Computed values

SrZn2P2 (P-3m1)
functional: PBE+D3(BJ)
volume of the unit cell: 100.1 Å³
number of formula units Z: 1
volume per atom: 20.03 Å³

CrHfAs2 (P-3m1)
functional: HSEsol
volume of the unit cell (Z = 1): 72.14 Å³

PtNiGe (P4/nmm)
functional: DFT-PBEsol
volume of the unit cell: 80.68 Å³
number of atoms in the cell: 6

Sc6As2Se3S (C2)
functional: PET-OMAD-S (machine-learned potential)
volume of the unit cell: 462.4 Å³
number of atoms in the cell: 24

Zr2S2TeSe (Pmc21)
functional: r²SCAN+D3(BJ)
volume of the unit cell: 313.9 Å³
number of formula units Z: 2

Ra3Ir4Ge4 (I-43m)
functional: DFT-r2SCAN
volume of the unit cell: 506.2 Å³
number of formula units Z: 2

GaSe (Fm-3m)
functional: r²SCAN+D4
volume of the unit cell: 161.6 Å³
number of atoms in the cell: 8

Zn2(CO3)S (P2)
functional: r²SCAN+rVV10
volume of the unit cell: 847.7 Å³
number of atoms in the cell: 70

W2Al2S5O3 (P1)
functional: DFT-r2SCAN
volume of the unit cell: 189.4 Å³
number of atoms in the cell: 12

LaYSe4 (C2/m)
functional: MS1
volume of the unit cell (Z = 4): 692.2 Å³

SrCaPb2O6 (Pmc21)
functional: SevenNet-l3i5 (machine-learned potential)
volume of the unit cell: 296.4 Å³
number of atoms in the cell: 20
volume per atom: 14.82 Å³

Nb6W (C2/m)
functional: DFT-r2SCAN
volume of the unit cell (14 atoms): 247.0 Å³
volume per atom: 17.64 Å³

β-NaAlO2
functional: r²SCANh
volume of the unit cell (16 atoms): 194.9 Å³

LiSc3S4 (Cmmm)
functional: DFT-r2SCAN
volume of the unit cell (Z = 2): 281.4 Å³

ScInZr2N4 (Cmmm)
functional: MACE-MPA-0 (machine-learned potential)
volume of the unit cell: 195.1 Å³
number of atoms in the cell: 16

YTlGeI6 (P312)
functional: DFT (LDA)
volume of the unit cell (Z = 1): 349.8 Å³

PbSe2 (Pbcn)
functional: GFN1-xTB (tight binding)
volume of the unit cell: 327.9 Å³
number of atoms in the cell: 12

CsSbI4 (Cmmm)
functional: DFT-PBEsol
volume of the unit cell (Z = 2): 633.3 Å³

Ni2Pd7 (Fmmm)
functional: DFT-HSE06
volume of the unit cell: 517.4 Å³
number of formula units Z: 4
volume per atom: 14.37 Å³

Y6Sb3TeSe2 (C2/m)
functional: MACE-MPA-0 (machine-learned potential)
volume of the unit cell: 671.7 Å³
number of atoms in the cell: 24

IrPd (P4/mmm)
functional: PW91
volume of the unit cell: 29.71 Å³
number of formula units Z: 1
volume per atom: 14.85 Å³

Sc2Pt4Al3 (Cmce)
functional: DFT-r2SCAN
volume of the unit cell: 595.1 Å³
number of atoms in the cell: 36

WCo3Al2 (P4/mmm)
functional: PET-OMat-S (machine-learned potential)
volume of the unit cell (Z = 1): 72.52 Å³

V12Cu3Ni (I4/mmm)
functional: r²SCAN+rVV10
volume of the unit cell: 403.2 Å³
number of formula units Z: 2
volume per atom: 12.60 Å³

Sn2CrTe2F2 (P-4m2)
functional: DFT-PBEsol
remark: not the ground state
volume of the unit cell (Z = 1): 155.8 Å³

TaRu3 (Pm-3m)
functional: optB88-vdW
volume of the unit cell: 59.59 Å³
number of atoms in the cell: 4

Zr2CN (R-3m)
functional: DFT-PBE
volume of the unit cell (hexagonal axes): 151.4 Å³
number of formula units Z: 3

Cu8Mg3O16 (P-4)
functional: DFT-r2SCAN
volume of the unit cell (Z = 1): 274.9 Å³

K2PdSe2 (Immm)
functional: optB86b-vdW
volume of the unit cell (Z = 2): 266.4 Å³

CdIn2GeN4 (Pc)
functional: DFT-r2SCAN
volume of the unit cell (16 atoms): 229.4 Å³
volume per atom: 14.34 Å³

Np2Cr2C3 (C2/m)
functional: DFT-r2SCAN
volume of the unit cell: 177.7 Å³
number of formula units Z: 2
volume per atom: 12.69 Å³

KBa2Ta3O10 (Amm2)
functional: DFT-r2SCAN
volume of the unit cell: 463.4 Å³
number of atoms in the cell: 32
volume per atom: 14.48 Å³